Calculated properties

Crystal; Symmetry; Functional; Unit-cell volume [Å³]; Number of formula units Z
CuI; Pnma; HSE06+D3; 204.3; 4